| formula | space group | method | cell volume (16 atoms) [Å³] |
|---|---|---|---|
| Fe3CoRh4 | Im-3m, No. 229 | DFT (r2SCAN) | 213.0 |